| Crystal | Symmetry | Functional | Result |
|---|---|---|---|
| TiPt2SiS6 | Cmc2_1 | r2SCAN+rVV10 | cell volume (40 atoms) 748.8 Å³ |
| Al2CoRh2 | I4/mmm | r2SCAN meta-GGA | cell volume 135.5 Å³; number of formula units Z 2; volume per atom 13.55 Å³ |
| Ta2Si | I4/mcm | r2SCAN meta-GGA | cell volume 192.1 Å³; number of atoms in the cell 12; volume per atom 16.01 Å³ |
| CuRh3La2 | R-3m | r2SCAN meta-GGA | cell volume (hexagonal axes) 330.3 Å³; number of formula units Z 3 |
| CaZnSi | C2/m | WC | cell volume (12 atoms) 228.5 Å³ |
| TlCu2Se2 | I4/mmm | PET-MAD-S 1.6 (machine-learned potential) | cell volume (Z = 2) 212.2 Å³; volume per atom 21.22 Å³ |
| (NH4)2FeCl5·H2O | Pnma | r2SCAN+U+rVV10 | cell volume (76 atoms) 908.2 Å³; volume per atom 11.95 Å³ |
| Ga2Se5 | C2/m | rVV10 | cell volume 360.8 Å³; number of atoms in the cell 14; volume per atom 25.77 Å³ |
| Al2Ga2N3P | P3m1 | DFT-LDA | cell volume (Z = 1) 100.0 Å³ |
| TiPo2O6 | Aea2 | HSE06 hybrid DFT | cell volume (36 atoms) 476.3 Å³ |
| Rb2SiTe3 | P-1 | r2SCAN+rVV10 | cell volume 480.2 Å³; number of formula units Z 2 |
| CdBaAsF | P4/nmm | r2SCAN meta-GGA | cell volume 187.6 Å³; number of atoms in the cell 8; volume per atom 23.45 Å³ |
| Zn8Mn4La | I4/mmm | DFT (PBEsol) | cell volume (Z = 2) 391.3 Å³ |
| InIrSe3 | C2/m | r2SCAN meta-GGA | cell volume 463.8 Å³; number of formula units Z 4 |
| GaTlSSe | P6_3mc | HSE06+D3(BJ) | cell volume 195.3 Å³; number of formula units Z 2 |
| HgMg6O7 | I4/mmm | DFT (PBEsol) | cell volume (28 atoms) 291.2 Å³ |
| BiLiS2 | R-3m | r2SCAN+rVV10 | cell volume (hexagonal axes) 253.9 Å³; number of atoms in the cell 12 |
| Pd9P | P-62m | r2SCAN meta-GGA | cell volume (10 atoms) 154.4 Å³ |
| Hg2MgTe3 | P-3m1 | SCAN+rVV10 | cell volume (Z = 1) 161.8 Å³ |
| RbYTe2O6 | Pnma | revPBE | cell volume 836.8 Å³; number of atoms in the cell 40; volume per atom 20.92 Å³ |
| rock-salt SnSb | Fm-3m | r2SCAN meta-GGA | cell volume 231.1 Å³; number of atoms in the cell 8; volume per atom 28.89 Å³ |
| rock-salt HfN | Fm-3m | PET-MAD-S 1.6 (machine-learned potential) | cell volume (Z = 4) 92.95 Å³ |
| Ac4Te5S | P21/m | r2SCAN+rVV10 | cell volume 713.2 Å³; number of formula units Z 2 |
| CdPbSSe | C2/m | DFT (PBEsol) | cell volume 382.0 Å³; number of atoms in the cell 16; volume per atom 23.88 Å³ |